DFT results

Crystal & Symmetry & Method & Result \\
\hline
monoclinic CsTlNpSe3 & P21/m & r2SCAN+rVV10 & largest local spin moment inside an integration sphere 3.03 μB \\
CrPt12Al3 & P4/mmm & DFT-r2SCAN & largest local spin moment inside an integration sphere 3.12 μB \\
monoclinic Sr2GaUO6 & P21/c & r2SCAN+U & largest local spin moment inside an integration sphere 0.88 μB; average spin splitting in the highest 1 eV of occupied states 0.000 eV; mean spin splitting ⟨ΔEs⟩ of the empty bands (lowest 1 eV) 0.006 eV; energy change from the most favourable altermagnetic order to the most favourable competing order 0.0 meV per magnetic atom \\
tetragonal KCmTe4 & P4/nbm & r2SCAN+rVV10 & largest local spin moment inside an integration sphere 6.89 μB \\
monoclinic MnRh2Te2Se2 & C2/m & DFT-r2SCAN & largest local spin moment inside an integration sphere 4.22 μB \\
orthorhombic ScMn2GeC & Cmcm & DFT-r2SCAN & largest local spin moment inside an integration sphere 2.40 μB; energy change from the most favourable altermagnetic order to the most favourable competing order -212 meV per magnetic atom \\
monoclinic AgFeF5 & C2/c & r2SCAN+U & largest local spin moment inside an integration sphere 4.01 μB; average spin splitting in the highest 1 eV of occupied states 0.015 eV; mean spin splitting ⟨ΔEs⟩ of the empty bands (lowest 1 eV) 0.024 eV; energy change from the most favourable altermagnetic order to the most favourable competing order 11 meV per magnetic atom \\
orthorhombic USe2Br & Cmcm & r2SCAN+rVV10 & largest local spin moment inside an integration sphere 1.53 μB \\
cubic KBa4U3O12 & Im-3m & r2SCAN+U & largest local spin moment inside an integration sphere 0.82 μB \\
monoclinic C10H10Br4MnN2 & C2/c & r2SCAN+rVV10 & largest local spin moment inside an integration sphere 4.48 μB \\
orthorhombic SrCaAl & Pnma & DFT-r2SCAN & largest local spin moment inside an integration sphere 0.16 μB \\
triclinic BaFe(BO3)2 & P-1 & r2SCAN+U & largest local spin moment inside an integration sphere 3.57 μB \\
Mg3VNi2 & Fd-3m & DFT-r2SCAN & largest local spin moment inside an integration sphere 1.13 μB; average spin splitting in the highest 1 eV of occupied states 0.051 eV; mean spin splitting ⟨ΔEs⟩ of the empty bands (lowest 1 eV) 0.073 eV; highest degree of spin polarisation of an electric current 32 %; energy change from the most favourable altermagnetic order to the most favourable competing order 11 meV per magnetic atom \\
orthorhombic Cr2IrB2 & Immm & DFT-r2SCAN & largest local spin moment inside an integration sphere 2.56 μB \\
melilite-type Sr2MnGe2OS6 & - & DFT-r2SCAN & largest local spin moment inside an integration sphere 4.18 μB; energy change from the most favourable altermagnetic order to the most favourable competing order 0.7 meV per magnetic atom \\
rhombohedral Sc4CoRh2 & R-3m & DFT-r2SCAN & largest local spin moment inside an integration sphere 1.12 μB \\